DFT results

formula & symmetry & system & functional & remark & result \\
\hline
Ni$_7$Sr$_3$B$_2$ & R$\bar{3}$m & - & r2SCAN & - & ⟨V$_{Bader}$⟩(Sr) 16.6 Å^3; ⟨V$_{Bader}$⟩(Ni) 15.2 Å^3; ⟨V$_{Bader}$⟩(B) 8.4 Å^3 \\
ZnFe$_6$ & R$\bar{3}$m & u: 6.6, double counting: fixed, bands: pbesol, kelvin: 600 & PBEsol+DMFT at 600 K with U = 6.6 eV and a fixed double counting, paramagnetic & - & gap in the paramagnetic DMFT spectral function 0.0 eV; largest dynamically screened local magnetic moment along a single axis in the paramagnetic phase (DMFT) 2.12 μ_B; largest equal-time local moment ⟨m_z²⟩^(1/2) from dynamical mean-field theory (DMFT) 2.50 μ_B \\
LuAgC$_2$O$_6$ & C2/c & - & r²SCAN shifted to the HSE06 gap & - & b-axis refractive index at 589 nm 1.73; n (λ = 589 nm, E at 8° to c) 1.78; refractive index (589 nm, nearly ⊥ bc plane) 1.84 \\
Pu$_3$TlK$_2$O$_{12}$ & R$\bar{3}$m & - & r2SCAN & - & magnetization M 0.06 μB per atom \\
FeScSi & P4/nmm & neutral scandium interstitial (Sc$_{i}$), 24-atom supercell, referenced to the pure elements & HSE06 & doubtful: it includes the strain energy of another functional's geometry & formation energy E$_f$ 2.89 eV \\
Cd$_3$O$_2$S & Cc & nitrogen dopant on a sulfur site (N$_{S}$), in the growth regime where the defect forms most readily & r²SCAN with HSE06 band edges & further charges may be stable & defect formation energy at the valence band maximum (q = +1) 3.21 eV; defect formation energy at the valence band maximum (q = 0) 3.08 eV; defect formation energy at the valence band maximum (q = -1) 4.25 eV \\
BaYO6I & P312, #149 & - & SevenNet-0 (machine-learned potential) & - & atomic volume 17.4 Å³ per atom \\
SnAlAgTe$_4$ & I$\bar{4}$ & free holes & HSE06 with spin–orbit coupling & - & maximum S²σ/τ at room temperature 6.6 ×10¹⁰ W/(m K² s); maximum S²σ/τ at 600 K 21 ×10¹⁰ W/(m K² s); maximum S²σ/τ at 900 K 34 ×10¹⁰ W/(m K² s) \\
BiZrHfSb & P$\bar{6}$m2 & - & r²SCAN+rVV10 & - & ⟨V$_{Bader}$⟩(Hf) 16.4 Å^3; ⟨V$_{Bader}$⟩(Zr) 16.7 Å^3; ⟨V$_{Bader}$⟩(Bi) 34.9 Å^3; ⟨V$_{Bader}$⟩(Sb) 32.5 Å^3 \\
beta-AlCaNaF$_6$ & - & (10$\bar{1}$0) face, terminated by F over F, F and Ca & r2SCAN & - & E$_{surf}$ 0.80 J/m2 \\
Mo$_{11}$W$_5$ & Pm & - & r2SCAN & - & electronic density of states at the Fermi level N(E$_F$) 0.52 per eV per atom \\
NiCoCr$_3$SiC & F$\bar{4}$3m & - & r2SCAN & - & shear modulus 122 GPa; Young modulus 302 GPa \\
HoMoO4Br & P-1, #2 & - & HSE06 & 4f levels left out & computed band-gap energy 2.99 eV \\
AlPdSc$_2$ & P4/mmm & - & r2SCAN & - & ε$_2$^inter(3 eV) 9.3; ε$_2$^inter(5 eV) 11 \\
PdCdH$_2$F$_8$ & C2/m & - & r²SCAN+rVV10 & - & shortest H–F bond length 0.99 Å; shortest Pd–F bond length 1.91 Å; shortest Cd–F bond length 2.23 Å \\
GdAl$_{0.625}$Sc$_{0.375}$O$_3$ & Pnma & disordered solid solution & r2SCAN & - & average Al–O nearest-neighbor distance 1.94 Å; average Sc–O nearest-neighbor distance 2.07 Å \\